Simulation summary

NiCu₂ [#139], ε_[110] = -2.4%, uniaxial by PBEsol+DMFT -> electronic specific heat coefficient 6.504 mJ/(mol K²)
CsCl-type TiCo by DFT (r2SCAN) -> Cv(50 K) 6.6 J/(mol K), Cv(100 K) 25.2 J/(mol K), Cv(200 K) 41.2 J/(mol K), Cv(298 K) 45.6 J/(mol K), Cv(600 K) 48.8 J/(mol K), Cv(1000 K) 49.4 J/(mol K)
Sr₇CaPt₂O₁₂ [#155] by DFT (r2SCAN) -> vibrational contribution to the entropy at 50 K 35 J/(mol K), vibrational contribution to the entropy at 100 K 139 J/(mol K), vibrational contribution to the entropy at 200 K 348 J/(mol K), vibrational contribution to the entropy at 298 K 517 J/(mol K), vibrational contribution to the entropy at 600 K 862 J/(mol K), vibrational contribution to the entropy at 1000 K 1135 J/(mol K)
Rb₂NaGeAs₂ [#72] by r²SCAN+rVV10 -> convex hull distance ΔE_hull 56 meV atom⁻¹, cohesive energy 2.62 eV/atom, N(EF) 0.24 per eV per atom, unrenormalised electronic heat capacity coefficient 3.48 mJ/(mol K²), mass density 3.92 g/cc
GdRh3B2 [P6/mmm] by DFT (r2SCAN) -> convex hull distance ΔE_hull 2 meV atom⁻¹, cohesive energy 6.20 eV/atom, N(EF) 0.50 per eV per atom, unrenormalised electronic heat capacity coefficient 7.14 mJ/(mol K²), mass density 10.26 g/cc
Sr₂PdAuAs₂ [#187] by DFT (r2SCAN) -> convex hull distance ΔE_hull 0.0 meV atom⁻¹, cohesive energy 3.89 eV/atom, N(EF) 0.19 per eV per atom, unrenormalised electronic heat capacity coefficient 2.70 mJ/(mol K²), mass density 7.17 g/cc, ΔEf with SOC -1.080 eV/atom
InAsO4 [Cmcm] by DFT (r2SCAN) -> softest optical mode frequency at q = 0 (negative if unstable) 91.93 cm-1, mean coefficient of linear thermal expansion at T = 300 K 6.363 ppm/°C, heat-capacity-weighted average of the mode Grüneisen parameters at 300 K 0.615, isobaric heat capacity Cp at T = 300 K 109.50 J/(mol K), S at 298.15 K 115.08 J/(mol K) [experimental value: InAsO4 (phase not stated): heat capacity 119.32 J/(mol K) (298 K)]
Ti3MnPd4 [P4/mmm], (110) surface, 4.4 Å film by PBEsol+DMFT -> electronic specific heat coefficient 30.872 mJ/(mol K²)
Cu6TaNbS8 [P-4m2] by DFT (r2SCAN) -> vibrational contribution to the entropy at 50 K 56 J/(mol K), vibrational contribution to the entropy at 100 K 163 J/(mol K), vibrational contribution to the entropy at 200 K 354 J/(mol K), vibrational contribution to the entropy at 298 K 490 J/(mol K), vibrational contribution to the entropy at 600 K 754 J/(mol K), vibrational contribution to the entropy at 1000 K 955 J/(mol K)
Mg₆Be₂₄Se₂₅S₅ [#6] by r²SCAN+rVV10, harmonic, at constant volume -> r2SCAN harmonic phonon heat capacity at 298 K 1218 J/(mol K)
PdAg8 [I4/mmm] by DFT (r2SCAN) -> convex hull distance ΔE_hull 2 meV atom⁻¹, cohesive energy 3.04 eV/atom, N(EF) 0.24 per eV per atom, unrenormalised electronic heat capacity coefficient 5.13 mJ/(mol K²), mass density 10.54 g/cc
CaPdAs [Pnma] by DFT (r2SCAN) -> convex hull distance ΔE_hull 13 meV atom⁻¹, cohesive energy 4.06 eV/atom, N(EF) 0.47 per eV per atom, unrenormalised electronic heat capacity coefficient 3.30 mJ/(mol K²), mass density 6.22 g/cc
BiCrSe₂ [#166] by r²SCAN+rVV10 -> convex hull distance ΔE_hull 16 meV atom⁻¹, cohesive energy 3.52 eV/atom, N(EF) 0.14 per eV per atom, unrenormalised electronic heat capacity coefficient 1.36 mJ/(mol K²), mass density 7.14 g/cc, ΔEf with SOC -0.590 eV/atom
Mn₅Ga₂Al [#139] by r²SCAN, quasi-harmonic to first order, at constant pressure, with the electrons' part, if any -> heat capacity at constant pressure at 300 K (r2SCAN) 194.4 J/(mol K)
Ba₂Pd₆CuSb [#12] by DFT (r2SCAN) -> convex hull distance ΔE_hull 75 meV atom⁻¹, cohesive energy 4.03 eV/atom, N(EF) 0.34 per eV per atom, unrenormalised electronic heat capacity coefficient 8.0 mJ/(mol K²), mass density 8.11 g/cc, ΔEf with SOC -0.510 eV/atom
copper(II) metaphosphate (CuP2O6) [#15] by DFT (r2SCAN) -> vibrational contribution to the entropy at 50 K 11.7 J/(mol K), vibrational contribution to the entropy at 100 K 38.7 J/(mol K), vibrational contribution to the entropy at 200 K 96.3 J/(mol K), vibrational contribution to the entropy at 298 K 145.8 J/(mol K), vibrational contribution to the entropy at 600 K 263.7 J/(mol K), vibrational contribution to the entropy at 1000 K 366.3 J/(mol K)